Simulation summary

1. SrHgGeS₄ (Ama2, #40): r2SCAN+rVV10 n-type DOS effective mass 0.87 m₀, N_C (300 K) 2e+19 cm^-3, spacing of the two lowest CBs 0.43 eV, hole effective mass 0.75 m₀, density of states effective mass of holes 0.98 m₀, VB effective density of states at 300 K 2.4e+19 cm^-3